HSE12+SOC gives In2Al2PN3 (space group P3m1) a calculated energy band gap of 0.00 eV.
r2SCAN predicts that monoclinic V6C5 (space group C2/m) has a calculated energy band gap of 0.00 eV. As measured, V6C5 (phase not stated) has a band gap of 0 eV (metallic, no gap).
HSE06 gives the titanium tin oxide Ti3SnO8 (space group P2) a calculated energy band gap of 4.01 eV.
r2SCAN+D3(BJ) gives ZrTaSeTe3 (space group P3m1) (ε_biax = +1% in the (0001) plane) a calculated energy band gap of 0.00 eV.
HSE06 predicts that a (11-20) slab of titanium molybdenum carbide TiMoC (space group R3m) (6.0 Å thick film) has a calculated energy band gap of 0.00 eV.
HSE06 predicts that potassium orthotungstate (K2WO4) (space group C2/m) has a calculated energy band gap of 6.20 eV.
r2SCAN gives L12 Pt3Ni (space group Pm-3m) a calculated energy band gap of 0.00 eV.
HSE06 gives CaCoCu2O4 (space group P4/mmm) (remark: doubtful: the cells may be in different spin or electronic states, so their differences needn't come from the stated change) a calculated energy band gap of 0.50 eV.